DFT results

- In2BPSb2 (I-4m2): PBEsol unit cell volume (12 atoms) 305.8 Å³
- Mo8Ta (I4/mmm): HSE12 unit cell volume 281.2 Å³, number of atoms in the cell 18, volume per atom 15.62 Å³
- Zr2GeSi3N8 (Pm): MACE-MPA-0 (machine-learned potential) unit cell volume 182.3 Å³, number of formula units Z 1
- Cu4S3Se (P3m1): MACE-MPA-0 (machine-learned potential) unit cell volume 300.2 Å³, number of atoms in the cell 16, volume per atom 18.76 Å³
- ZnNiBa (Pnma): r2SCAN unit cell volume (Z = 4) 319.9 Å³
- MgPt2La2 (Immm): r2SCAN unit cell volume 239.3 Å³, number of formula units Z 2
- Ru2Co (C2/c): LDA unit cell volume (12 atoms) 143.9 Å³
- Ni2PtCo2 (R3m): EAM (force field) unit cell volume (hexagonal axes, Z = 3) 176.8 Å³, volume per atom 11.79 Å³
- AgCuPbGeS3Se (P1): PBEsol unit cell volume (Z = 1) 175.8 Å³
- RuNi3Al4 (P4/mmm): rev-vdW-DF2 unit cell volume (8 atoms) 98.50 Å³
- HfSe2BrCl (P1): PET-OMAD-S+D3(BJ) (machine-learned potential) unit cell volume (Z = 2) 240.4 Å³
- MgHg2STe2 (I-4m2): r2SCAN unit cell volume (12 atoms) 380.4 Å³
- Pt5Ni3Si4 (C2): optPBE-vdW unit cell volume (24 atoms) 356.2 Å³
- HfTaC2 (R-3m): PET-OMat-S (machine-learned potential) unit cell volume (hexagonal axes, Z = 3) 141.7 Å³
- Nd4As3Te (Cmmm): r2SCAN+rVV10 unit cell volume (Z = 2) 453.0 Å³, volume per atom 28.31 Å³
- BeOs3W2 (P6_3/mmc): r2SCAN unit cell volume 168.0 Å³, number of formula units Z 2, volume per atom 14.00 Å³
- ErNd3O6 (R-3): r2SCAN unit cell volume (hexagonal axes) 988.8 Å³, number of formula units Z 6
- HgCd4Se5 (R3m): PBEsol unit cell volume (hexagonal axes, 30 atoms) 848.1 Å³, volume per atom 28.27 Å³
- Cs2Y2UTe6 (C2/m): r2SCAN+rVV10 unit cell volume 919.4 Å³, number of formula units Z 2
- MgLaZn2In (I-4m2): LDA unit cell volume (Z = 2) 213.3 Å³
- PbSn2As3 (C2/m): r2SCAN+rVV10 unit cell volume (Z = 4) 685.0 Å³, volume per atom 28.54 Å³
- TiMo2Al9 (Fmmm): HSEsol unit cell volume (48 atoms) 709.1 Å³, volume per atom 14.77 Å³
- InSmBa2Te5 (Cmc2_1): optB88-vdW unit cell volume 1331 Å³, number of formula units Z 4
- Ga3Pt2Sc3 (P-62m): r2SCAN+SOC unit cell volume (Z = 1) 145.4 Å³, volume per atom 18.18 Å³